r²SCAN+rVV10 run on C₁₈H₁₈N₂O₆ (No. 2) finished: electron density of states mass = 3.7 m_e, effective density of conduction states at 300 K = 1.8e+20 per cm³, distance to the next conduction band = 0.13 eV, hole mass = 13 m_e, hole density of states mass = 8.5 m_e, effective density of valence states at 300 K = 6.3e+20 per cm³
PBEsol run on ordered NaMgAs₀.₅Sb₀.₅ (No. 99) (remark: doubtful) finished: mean electronic relative permittivity = 9.127, mean lattice thermal conductivity at 300 K = 1.556 W/(m K), lattice thermal conductivity across the c axis at 300 K = 1.812 W/(m K), lattice thermal conductivity along the c axis at 300 K = 1.046 W/(m K), mean lattice thermal conductivity at 300 K with a single isotope of each element = 1.581 W/(m K), long-wavelength refractive index (mean over directions) = 3.021
r²SCAN+rVV10 with HSE06 band edges run on Sr3AlP3 (Cmce), Sm on Sr's site, site 8f at 0 0.17 0.15, in the growth that favours it most finished: formation energy with Fermi level at valence band top (charge +1) = -0.50 eV, formation energy with Fermi level at valence band top (charge 0) = 1.26 eV
r²SCAN + spin-orbit coupling run on ordered GeTe₀.₈₇₅Se₀.₁₂₅ (No. 160) (remark: The undoped crystal's own electrons and holes change the coefficient by 10 μV/K or more up to 10¹⁸ per cm³ at 600 K and up to 10¹⁹ at 900 K, and the second set's often at heavier doping and lower temperature too. Those values hang on the gap, and on giving electrons and holes the same relaxation time. r2SCAN usually makes a gap too narrow. HSE06 gives these bands a gap of 0.52 eV) finished: undoped carriers of each sign (300 K) = 8.2e+15 per cm³, undoped carriers of each sign (600 K) = 9.2e+17 per cm³, undoped carriers of each sign (900 K) = 7.1e+18 per cm³
DD-r²SCANH run on S₃Zr (No. 63), at 4.5 GPa finished: calculated band gap = 1.67 eV; vs lab value: S3Zr (monoclinic, P21/m) at ambient pressure: optical gap = 2.17 eV (single crystal, optical transmission)
PBEsol+DMFT at 600 K with a fixed double counting, paramagnetic run on Fe₅Mn₂ (No. 2) finished: paramagnet's gap by DMFT = 0.0 eV, largest instantaneous local moment along one axis by DMFT = 3.39 μB, paramagnet's largest lasting local moment along one axis by DMFT = 3.10 μB
r2SCAN run on La₂Pd₄SbSn₃ (No. 115) finished: colour CIELAB (L*) = 76, colour CIELAB (a*) = 0.00, colour CIELAB (b*) = 18, colour CIELAB (C*) = 18
r2SCAN run on InMgZn₂ (No. 123) finished: width of hyperbolic range = 0.00 eV, mean interband ε2 from 800 to 2500 nm = 35
r2SCAN run on Au₄Cu₇Ge (No. 2) finished: mean Bader charge (Cu) = 0.21 e, mean Bader charge (Au) = -0.40 e, mean Bader charge (Ge) = 0.15 e
r²SCAN+rVV10 run on C10HgMn2O10 (P-1), at 4.5 GPa finished: hole mass (harmonic mean over directions) = 2.715 m_e
PBEsol+DMFT run on NiTa (No. 221) finished: largest lasting moment of a d shell in the paramagnet = 0.133 μB, largest instantaneous moment of a d shell = 1.060 μB, mass enhancement of the quasiparticles = 1.202
TM run on Nb2FePd (P4/mmm) finished: density of states within about 0.2 eV of the Fermi level = 0.850 states/eV per atom, mean Fermi velocity = 3.518 10⁵ m/s